Compound, Symmetry, Method, Theoretical bandgap energy [eV]
monoclinic bismuth arsenide (BiAs2), C2/m, DFT-HSE06, 0.00